DFT results

AgCu3 [P4/mmm, tetragonal], dilute Sn impurity | r2SCAN (remark: it replaces Ag) | heat of solution ΔH_sol at the solubility limit 0.01 eV | ΔV 4.7 Å³ per solute atom
C20H14N2O8 [P-1, triclinic] | r²SCAN + SOC | r²SCAN bandgap including SOC 1.17 eV
In2ZnHf3 [P4/mmm, tetragonal] | r2SCAN | interband imaginary permittivity ε″ at 3 eV 16 | interband imaginary permittivity ε″ at 5 eV 11
amorphous Sn40Ga27In24Zn9 oxide | r²SCAN+rVV10 (remark: a learned potential made the glass) | mass per unit volume 6.304 g/cm³ | elastic modulus (E) 122.081 GPa | average cation CN 5.372 | average bond length 2.048 Å | formation energy E_f -1.811 eV per atom
Y6Ca2BaO12 [P-6, hexagonal] | r2SCAN | barium electric field gradient (Vzz) 27.4 ×10²¹ V/m² | electric field gradient asymmetry η at the barium nucleus 0.00 | Ba NQCC (absolute value) 156 MHz | frequency of the uppermost Ba NQR line 78.1 MHz
AlZnTiHf [P4mm, tetragonal] | r2SCAN | plasma frequency ωp 3.78 eV | rms electron group velocity at EF 4.02 ×10⁵ m/s | ρλ 14.5 ×10⁻¹⁶ Ω m² | smallest principal plasma frequency 2.71 eV | maximum plasma energy ħω_p 4.22 eV | resistivity scaling figure of merit ρλ for the best axis 12.1 ×10⁻¹⁶ Ω m²
AuPtPd [P3m1, trigonal] | r2SCAN | palladium electric field gradient (Vzz) -1.50 ×10²¹ V/m² | electric field gradient asymmetry η at the palladium nucleus 0.00 | Pd NQCC (absolute value) 23.9 MHz | frequency of the uppermost Pd NQR line 7.18 MHz
La2AgZn3Sn4 [P-4m2] | r2SCAN | interband imaginary permittivity ε″ at 3 eV 17 | interband imaginary permittivity ε″ at 5 eV 6.8
Pt3SnZrSe10 [P3m1, trigonal], at 6 GPa | GFN1-xTB (tight binding) | cell volume per atom 19 Å³/atom
ScNbO4(010) [P2/c]/IrF3(10-11) [R-3c] heterojunction | r²SCAN+rVV10 with HSE06 band edges | valence-band edge of the film above that of the substrate -1.40 eV | conduction-band edge of the film above that of the substrate 0.51 eV
SnFr2Cl4 [I4/mmm, tetragonal] | r²SCAN+rVV10 shifted to the HSE06 gap | calculated absorption onset relative to the band gap 0.00 eV | direct-transition absorption onset at α = 10 × 10⁴ cm⁻¹ 2.22 eV | direct optical absorption coefficient α at λ = 589 nm 6.9 per μm | limiting efficiency of a 0.5-micrometre-thick solar cell based on the direct absorption spectrum 22.0 %
PtCaSr2 [Pnma, orthorhombic] | r2SCAN | shear modulus 12.2 GPa | elastic modulus (E) 31.8 GPa | Poisson ratio 0.30 | crystal density 4.81 g/cm³ | bulk modulus 25.3 GPa | universal anisotropy index A^U 1.4
ScTiZn2 [P4/mmm] | r2SCAN | L* (CIELAB colour) 77 | CIELAB red-green coordinate a* -2 | CIELAB yellow-blue coordinate b* -1 | C* 2
monolayer SnSe2/Rh(111) | r²SCAN+rVV10 (remark: the sheet didn't stay whole) | ideal work of separation (unrelaxed) 5.020 J/m² | sheet-to-surface distance 1.872 Å | work function Φ of the contact 5.263 eV | shift of the vacuum level caused by the 2D overlayer -0.160 eV
Mn3PbI8 [R-3m, rhombohedral] | r²SCAN+U+rVV10 | energy above the convex hull 23 meV atom⁻¹ | crystal density 5.28 g/cm³ | ΔEf with SOC -0.761 eV per atom
AcSiBO5 [P3121] | r2SCAN | electron density-of-states effective mass 0.44 m₀ | effective conduction band density of states (300 K) 7.2e+18 cm⁻³ | energy offset of the second conduction band from the first 1.06 eV | hole effective mass mh* 1.7 m₀ | mh* (DOS) 2.9 m₀ | valence band effective density of states Nv at 300 K 1.2e+20 cm⁻³